rock-salt PbSe (space group No. 225), Er on the Pb site, under the most favorable growth conditions for the defect by r2SCAN+rVV10 with HSE06 band edges (remark: further charges may be stable) => E_f(q = +1, EF = E_VBM) -0.53 eV, E_f(q = 0, EF = E_VBM) 0.19 eV
orthorhombic YAu2Zn5 intermetallic (space group Immm) by r2SCAN => G-modulus 30.0 GPa, E 81.7 GPa, Poisson's ratio σ 0.36, calculated density 9.56 g cm⁻³, bulk modulus −V(∂P/∂V) 94.6 GPa, universal elastic anisotropy index 1.2
cubic VSrO3, (211) slab, top layer a half-occupied layer of O, then SrVO by r2SCAN => sphere-integrated magnetic moment of the topmost vanadium atoms 0.31 μ_B
Ca2V3O8 (space group C2/m), +0.75% biaxial strain in the (001) plane by LDA => net spin moment 0.23 μB per atom
tetragonal UMn4P2 (uranium manganese phosphide) (space group P4_2/mnm) by r2SCAN => manganese electric field gradient (Vzz) -1.78 ×10²¹ V/m², EFG asymmetry (Mn) 0.71, abs(CQ) for Mn 14.2 MHz, highest pure quadrupole resonance frequency of manganese 3.95 MHz, phosphorus electric field gradient (Vzz) 0.78 ×10²¹ V/m², EFG asymmetry (P) 0.38
monoclinic BeWO4 (beryllium tungsten oxide) (space group P2/c) by r2SCAN => E_form -2.40 eV atom⁻¹
Ti3C2 (space group Fddd) by r2SCAN => reflectance trough wavelength 440 nm, reflectivity at the dip 40 %
LiMn3 (space group Fm-3m), double counting: fixed, bands: pbesol, kelvin: 600 by PBEsol+DMFT at 600 K with a fixed double counting => relative DMFT spectral weight of the magnetic ions at the poorer gap edge (taken as 0 for no gap or a gap set by a wide band) 0.00 %, DMFT lasting moment m averaged over the Mn sites 3.53 μ_B
tetragonal ZrTi2AgN (zirconium titanium silver nitride) (space group P4/mmm) by r2SCAN => N_4d(EF) of Zr in states/(eV·Zr atom) 0.46, N_3d(EF) of Ti in states/(eV·Ti atom) 0.70, N_4d(EF) of Ag in states/(eV·Ag atom) 0.052, N_2p(EF) of N in states/(eV·N atom) 0.028
CaIrSn2 (space group Cmcm) by r2SCAN => phonon energy ħω below which 50% of the resistivity ρ(77 K) arises 12 meV
tetragonal Be6BPO4N4 (space group P-42m) by r2SCAN+rVV10 => calculated density 3.21 g cm⁻³, formation energy ΔEcp relative to the most competing phases 40 meV per atom, energy of cohesion 6.09 eV atom⁻¹
Ca2Al3Ga5 (space group Amm2), +3% biaxial strain in the (010) plane by r2SCAN => cell parameter a 6.357 Å, b 6.040 Å, length of lattice vector c 11.05 Å, calculated density 3.989 g cm⁻³, average nearest-neighbour interatomic distance 2.739 Å, distance from gallium to the closest atom in its first coordination shell 2.551 Å